DFT results

[r2SCAN+rVV10] Cu15Si4(110) grown on FePd(001): work of separation = 3.79 J/m², shortest interatomic distance across the interface = 2.45 angstrom, Φ(film) − Φ(substrate) = -0.0219 eV
[HSE06] Cs6MgGe6Si2 [Fmm2, #42]: theoretical direct band gap = 1.95 eV, theoretical band gap including spin-orbit coupling = 1.93 eV, energy above the convex hull of competing phases = 15 meV per atom
[r²SCAN] CrMn2Pt9 [P4/mmm]: G-modulus = 91.6 GPa, E-modulus = 243 GPa, ν = 0.33, theoretical density = 17.8 g/cm^3, K = 232 GPa, AU = 0.34
[r2SCAN+rVV10 with HSE06 band edges] ferroelectric orthorhombic HfO2(110) on top of Ca2Al2O5(010): valence band offset of the film with respect to the substrate = -0.58 eV, conduction band offset of the film with respect to the substrate = 0.17 eV
[HSE06] TeSeO4 [Cc, #9], N atom occupying an O lattice site (N_O), site 4a at 0.19 0.39 0.18: (+1/0) level relative to the valence band maximum = 0.86 eV, (+1/0) level's depth below the conduction band minimum = 3.33 eV, (0/-1) level relative to the valence band maximum = 0.92 eV, (0/-1) level's depth below the conduction band minimum = 3.27 eV
[r²SCAN] Sc3Ni4Ge2Si2 [Immm, #71] (remark: metallic, and in good metals electrons carry most of the heat): Pugh ratio (K/G) = 1.51, P-wave velocity VP = 6.76 km/s, transverse elastic wave velocity vt = 4.01 km/s, average sound velocity = 4.44 km/s, Debye temperature (ΘD) = 543 K, minimum lattice contribution to the thermal conductivity = 1.4 W/m·K
[r2SCAN+rVV10] ordered In2Se2.5S0.5 [C2/m, #12]: G-modulus = 25.6 GPa, E-modulus = 65.5 GPa, ν = 0.28, theoretical density = 5.86 g/cm^3, K = 46.9 GPa, AU = 0.42
[r2SCAN + spin-orbit coupling] Mg6MnPt5 [Immm]: BH_max limit = 11 kJ/m³, spin contribution to the magnetization = 0.23 T
[r2SCAN+rVV10] Cu2ICl3 [Pm]: electron effective mass along the a axis = 4.7 m_0, electron effective mass along b = 10 m_0
[r²SCAN] hexagonal Ni3Sn (remark: without LO-TO splitting): highest optical phonon frequency at Γ = 270 cm⁻¹
[r2SCAN+rVV10] CuPuBr6 [C2/m, #12]: Cu–Br nearest-neighbor distance = 2.46 angstrom, Pu–Br nearest-neighbor distance = 2.69 angstrom
[r²SCAN] Ca2Zn4In3Al [P-4m2]: hyperbolic spectral bandwidth Δ(ħω) = 0.00 eV, average interband dielectric loss factor ε″ over the 800–2500 nm band = 17
[r2SCAN+rVV10] Nb4SiTe4 [Pbam], at 600 K: frequency at 50% cumulative lattice thermal conductivity = 44 cm⁻¹, frequency at 90% cumulative lattice thermal conductivity = 169 cm⁻¹
[r2SCAN+rVV10] Ta2Mo2O11 [R-3m, #166]: electron self-trapping energy = 0.27 eV, separation between the self-trapped electron level and the bottom of the conduction band = 1.30 eV, EST (electron localised on a metal or metalloid) = 0.27 eV
[HSE06] PdPt3S4 [P42/m]: E_f = -0.56 eV atom⁻¹
[dielectric-dependent PBE0] Si channel with an amorphous Ta0.7Al0.3O2.2 dielectric (remark: a learned potential made the glass; this method failed its lab check): theoretical band-gap energy of the gate insulator = 6.087 eV
[r²SCAN] BaSrLa2Ir [P4/mmm, #123]: E_f = -0.32 eV atom⁻¹
[r2SCAN + spin-orbit coupling] Mn2NbGa [Fm-3m]: mL(Mn) with spins along the a direction = 0.002 μB, mL(Nb) with spins along the a direction = -0.021 μB
[HSE06] Li3Ni(CO3)(PO4) [P21/m]: theoretical electronic band gap = 5.66 eV
[r2SCAN + spin-orbit coupling] ZnAl2GeN4 [I-42m], holes: Seebeck coefficient α for a doping density of 1e+18/cm³ at 300 K = 660 μV/K, Seebeck coefficient α for a doping density of 1e+19/cm³ at 300 K = 462 μV/K, Seebeck coefficient α for a doping density of 1e+20/cm³ at 300 K = 271 μV/K, Seebeck coefficient α for a doping density of 1e+21/cm³ at 300 K = 127 μV/K
[r2SCAN+rVV10] a-(Al2O3)0.481(HfO2)0.281(TiO2)0.237 (remark: a learned potential made the glass): κ_min (Cahill-Pohl, 300 K) = 1.2 W/m·K, high-temperature limit of the Cahill-Pohl minimum thermal conductivity = 1.5 W/m·K, longitudinal acoustic velocity = 6.51 km/s, S-wave velocity = 3.45 km/s
[r2SCAN+rVV10] C12H16GaNO5W [P-1, #2]: mean atomic volume = 10.4 Å³ per atom
[r²SCAN] RuAsTe [P21/c, #14]: Pugh ratio (K/G) = 1.48, P-wave velocity VP = 5.43 km/s, transverse elastic wave velocity vt = 3.24 km/s, average sound velocity = 3.59 km/s, Debye temperature (ΘD) = 394 K, minimum lattice contribution to the thermal conductivity = 0.90 W/m·K
[r²SCAN] Mg2Pt2Ga [C2/c]: Pt 5d PDOS per atom integrated over occupied states = 9.2, occupied Pt 5d band center relative to the Fermi level = -3.58 eV, Ga 4s PDOS per atom integrated over occupied states = 1.4, occupied Ga 4s band center relative to the Fermi level = -6.79 eV, Ga 4p PDOS per atom integrated over occupied states = 2.7, occupied Ga 4p band center relative to the Fermi level = -3.68 eV
[r²SCAN] TiTa2V2B6 [Cmmm, #65]: B 2p PDOS per atom integrated over occupied states = 2.6, occupied B 2p band center relative to the Fermi level = -4.96 eV
[HSE06] hexagonal La2O3, N–Sr complex (N_O–Sr_La) (remark: the host may rearrange around N_O–Sr_La(+4); N_O–Sr_La(+4) may not be converged): net magnetic moment of the defect with charge +4 = 0 μB
[r2SCAN+rVV10] NaLiPuCl5 [C2/c, #15]: Pu atomic magnetic moment μ(Pu) = 4.70 μB
[r²SCAN] Li on a Ga2AsP(001) substrate: γ_int = -2.69 J/m²
[r²SCAN] Na3CeSn2S6 [C2/m, #12]: E_f = -1.23 eV atom⁻¹
[HSE06] ordered CdSnAs0.5P1.5 [C2, #5], Sn monovacancy (V_Sn) (remark: further charges may be stable): (+2/0) level relative to the valence band maximum = 0.15 eV, (+2/0) level's depth below the conduction band minimum = 0.82 eV
[HSE06] Ge in place of Ga or In at the interface of In0.5Ga0.5P on GaAs(001), 1.56×10¹⁴ per cm²: relative energy (Ga site in bulk-like GaAs vs. main interface site) = 0.04 eV, energy on the Ga site in the fourth atomic layer of GaAs relative to the main interface site = 0.01 eV, energy at the Ga site in the second atomic layer of GaAs relative to the main interface site = 0.00 eV, relative energy (In site in bulk-like In0.5Ga0.5P vs. main interface site) = 0.10 eV
[r²SCAN] CeRhAs [Pnma, #62] (remark: without LO-TO splitting): highest optical phonon frequency at Γ = 256 cm⁻¹